Computed values

We ran r2SCAN+rVV10 on ScWP2 (P63/mmc) and found that its magnetic moment is 0.00 μB/formula unit.

We ran HSE06 hybrid DFT on Nd2GaAlO6 (P21/c) (remark: 4f moments left out) and found that its magnetic moment is 0.00 μB/formula unit.

We ran r2SCAN meta-GGA on VMo5B4 (P4/m) and found that its net magnetic moment is 0.00 μB/formula unit.

We ran r2SCAN+rVV10 on Mg3Pd4In2 (R-3m) and found that its net moment is 0.00 μB/formula unit.

We ran r2SCAN meta-GGA on NaBiMgO4 (Imma) and found that its magnetic moment is 0.00 μB/formula unit.

We ran r2SCAN meta-GGA on MgMn3SeTe3 (C2) and found that its total spin moment is 0.00 μB/formula unit.

When BTON (BaTaO2N) (P4/mmm) is calculated with r2SCAN meta-GGA, the magnetic moment is 0.00 μB per formula unit.

We ran r2SCAN meta-GGA on CsK5O2I2 (Cmmm) and found that its magnetic moment is 0.00 μB/formula unit.

We ran DFT (PBEsol) on ErScP2O8 (I-4m2) (remark: another spin order may be lower) and found that its total magnetic moment is 3.0 μB/formula unit.

When Cs2InBTe5 (P-1) is calculated with r2SCAN+rVV10, the total magnetization is 0.00 μB per formula unit.

We ran DFT (PBEsol) on G-phase Ti6Ni16Si7 and found that its net moment per formula unit is 0.00 μB.

When Heusler Ni2ZrAl is calculated with RPBE, the magnetic moment is 0.00 μB per formula unit.

We ran r2SCAN+rVV10 on FeSb2Se4 (R-3m) and found that its total magnetization is 0.00 μB per formula unit.

When K2PdBr5 (P4/mmm) is calculated with HSEsol, the total magnetic moment is 0.00 μB per formula unit.

We ran r2SCAN+rVV10 on Co3Ni (P-6m2) and found that its net magnetic moment is 6.03 μB per formula unit.

We ran HSE06 hybrid DFT on BaSrCaWO6 (I-4) and found that its total spin moment is 0.00 μB per formula unit.

We ran HSE06 hybrid DFT on K2MgCrF6 (P4/mmm) and found that its magnetic moment is 0.00 μB per formula unit.

We ran r2SCAN meta-GGA on Na2V6O15 (Cm) (remark: another spin order may be lower) and found that its total magnetization is 2.00 μB per formula unit.

When Ag2CuAlO4 (P2/m) is calculated with r2SCAN+U, the magnetic moment is 0.00 μB per formula unit.

When BaMg2S3 (Immm) is calculated with r2SCAN meta-GGA, the net magnetic moment is 0.00 μB per formula unit.

When ZrNiAl (P-62m) is calculated with r2SCAN meta-GGA, the magnetic moment per formula unit is 0.00 μB.

We ran DFT-LDA on TiMnPdCd (Pmmm) (remark: doubtful; another spin order may be lower) and found that its net magnetic moment is 1.05 μB/formula unit.

We ran DFT (PBE) on Mg3Re2B10 (Cmmm) and found that its net moment per formula unit is 0.00 μB.

We ran rSCAN on Ta2Cr3NbC6 (Pmmm) (remark: another spin order may be lower) and found that its net moment is 4.81 μB/formula unit.